Crystal, Symmetry, Theory, Cell volume (hexagonal axes) [Å³], Number of formula units Z
Ag2Ca4Ga, R-3m, r2SCAN+D3(BJ), 571.6, 3